Calculated properties

With r2SCAN with HSE06 band edges, we obtain for Zn vacancy in inverse spinel Zn2SnO4 (Imma) (site 4c at 0.25 0.25 0.25, in the growth that favours it most) (remark: further charges may be stable) a charge-state +2 formation energy (E_F at the VB maximum) of 4.26 eV, a charge-state +1 formation energy (E_F at the VB maximum) of 4.75 eV, a charge-state 0 formation energy (E_F at the VB maximum) of 4.05 eV, a charge-state -1 formation energy (E_F at the VB maximum) of 4.91 eV and a charge-state -2 formation energy (E_F at the VB maximum) of 6.12 eV. With r²SCAN, we obtain for orthorhombic KNa2AuO2 (Pnnm, no. 58) a specific heat capacity at constant volume c_V (T = 298 K) of 0.421 J/g·K.